First-principles data

compound  space group  system  functional  result
CsAuCl4 (cesium tetrachloroaurate)  C2/c  electron carriers  HSE06 + SOC  peak relaxation-time-normalized power factor at 300 K 14 ×10¹⁰ W/(m K² s)
Cs3Ag2BaBr9  P-3m1  -  r²SCAN+rVV10  interband ε_2 at 0.5 eV 21; interband ε_2 at 0.75 eV 11; interband ε_2 at 1 eV 3.9; interband ε_2 at 1.25 eV 1.4; interband ε_2 at 1.5 eV 1.6; interband ε_2 at 2 eV 2.0
Mn5Te8  C2/m  -  r²SCAN+rVV10  electronic density of states at the Fermi level N(E_F) 0.37 per eV per atom
HoIrSi3  I4mm  -  r2SCAN meta-GGA  Re ε_r at 633 nm wavelength 0.58; absorptive part ε_2 of the complex permittivity for 633 nm light 26
NaGaSe2  I-42d  gap: HSE06, wavelength: 193, period: 100, width: 30, height: 150  r²SCAN with the gap of HSE06, with independent particles  film n at 193 nm 2.29; film extinction coefficient at 193 nm 1.52
RbPrBeF6  P21/m  -  r2SCAN meta-GGA  atomic volume 14.9 Å3/atom
TiZnSn  Amm2  -  r2SCAN meta-GGA  ΔH_f -0.22 eV/atom
SrYCuSe2S  Cmcm  -  r²SCAN + SOC  S (undoped, τ ∝ 1/DOS, 900 K) -670 μV K⁻¹
InGaTe3  Cc  -  an optimally tuned hybrid (PBE-based)  tuned short-range exact-exchange mixing parameter 30.7 %; position variance ⟨r²⟩ − ⟨r⟩² of the tuning Wannier function 3.20 Å²
D023-ZrGa3  I4/mmm  -  r2SCAN meta-GGA  unscreened intraband plasma energy 4.94 eV; lowest bare plasma energy over all polarisations 3.63 eV; first (lowest) plasmon energy 15.23 eV; solar-weighted absorptance of an optically thick sample 40 %; daylight transmittance of a 10 nm film 11 %; energy width ΔE of the hyperbolic window 0.00 eV
pyrite-type MgSe2  -  substitutional sulfur on the selenium site (S_{Se})  r²SCAN with HSE06 band edges  luminescence band width at 300 K for capture of a hole by the defect with charge -1 0.56 eV
Ta2WCr  P4/mmm  -  r2SCAN meta-GGA  plasma frequency 6.02 eV; Fermi-surface rms average of v_F 5.37 ×10⁵ m/s; figure of merit ρ_0λ 7.85 ×10⁻¹⁶ Ω m²; smallest principal plasma frequency 4.58 eV; largest principal plasma frequency 6.62 eV; product of bulk resistivity and mean free path (ρ_0λ) along the optimal axis 6.40 ×10⁻¹⁶ Ω m²